Within r²SCAN, TaRhGa (space group Pnma) is found to have a unit cell volume (Z = 4) of 185.4 Å³. Within BEEF-vdW, Na$_3$ScCl$_6$ (space group R$\bar{3}$) is found to have a unit cell volume (hexagonal axes) of 770.2 Å³, a number of atoms in the cell of 30 and a volume per atom of 25.67 Å³. Ca$_3$Ti$_2$O$_7$ (space group I4/mmm) was studied in r²SCAN+D3(BJ)-ATM, where its unit-cell volume equals 285.4 Å³ and its number of formula units Z equals 2. SrCaZn$_2$Sn$_2$ (space group C2/m) was studied in PET-OMat-S (machine-learned potential), where its volume of the unit cell (12 atoms) equals 320.2 Å³ and its volume per atom equals 26.68 Å³. Within r²SCAN, GaAl$_2$P$_2$N (space group Imm2) is found to have a cell volume V of 201.4 Å³, a number of formula units Z of 2 and a volume per atom of 16.78 Å³. alpha-Sn (space group Fd-3m) was studied in LAK, where its cell volume (8 atoms) equals 304.5 Å³. Cs$_3$KAu$_4$ (space group Pm$\bar{3}$m) was studied in PET-MAD-S 1.6 (machine-learned potential), where its unit cell volume (8 atoms) equals 352.9 Å³. Within GGA-PBEsol, Ca$_7$Bi$_3$O$_2$ (space group I4/mmm) is found to have a unit cell volume of 589.3 Å³, a number of atoms in the cell of 24 and a volume per atom of 24.55 Å³.